First-principles data

We ran r²SCAN on Zr$_{2}$FeZn$_{3}$ in R$\bar{3}$m, #166 and found that its electrons per atom (filled shells, Zr 4d) is 3.4, its band centre from the Fermi level (filled shells, Zr 4d) is -1.64 eV, its electrons per atom (filled shells, Fe 3d) is 6.7, its band centre from the Fermi level (filled shells, Fe 3d) is -2.62 eV, its electrons per atom (filled shells, Zn 3d) is 9.9 and its band centre from the Fermi level (filled shells, Zn 3d) is -7.24 eV.
We ran MACE-MPA-0 (machine-learned potential) on PtCoAl in C2/m, #12 and found that its shear modulus (Hill average) is 62.29 GPa, its Young's modulus (Hill average) is 168.6 GPa, its Poisson's ratio (Hill average) is 0.354, its longitudinal speed of sound in a polycrystal is 4.861 km/s, its transverse speed of sound in a polycrystal is 2.313 km/s and its elastic Debye temperature is 326.4 K.
When YAu$_{2}$Si$_{2}$ in I4/mmm, #139 is calculated with r²SCAN, the calculated band gap with spin-orbit coupling is 0.00 eV.
When Ba$_{6}$Te$_{3}$SeS$_{2}$ in C2/m, #12 (at 300 K) is calculated with r2SCAN+rVV10, the lattice thermal conductivity (a) is 3.4 W/(m K), the lattice thermal conductivity (b) is 3.1 W/(m K) and the lattice thermal conductivity (c) is 3.7 W/(m K).
When K2AuNbSe4 in Fddd is calculated with r2SCAN+rVV10, the energy above hull is 10 meV/atom, the cohesive energy is 3.91 eV/atom, the density is 4.85 g/cm³ and the formation energy with spin-orbit coupling is -1.008 eV/atom.
When YCo2Al in Pmma is calculated with r²SCAN, the volume is 16.8 Å³ per atom.
We ran r²SCAN on alpha-formamidinium tin iodide in Amm2, #38 and found that its gap slope with pressure is -568 meV/GPa, its calculated gap slope with log volume is 6.36 eV, its calculated least direct gap slope with log volume is 6.36 eV and its hydrostatic bulk modulus is 11.2 GPa.
We ran r2SCAN+rVV10 on anti-Th3P4-type La$_{4}$Bi$_{3}$(100) surface (top layer a half-occupied layer of La, then Bi) and found that its work function is 2.87 eV.